At the r2SCAN level, Se2TlZr in P6_3/mmc, no. 194 shows a net moment per formula unit of 0.94 μB.
At the r2SCAN+U level, ZnMnGe2O6 in C2/c shows a net moment per formula unit of 0.00 μB.
At the r2SCAN level, PmCuSi in I41md (remark: 4f moments left out) shows a net moment of 0.11 μB/formula unit.
According to PW91, tetrataenite (FeNi) has a magnetic moment of 3.28 μB/formula unit.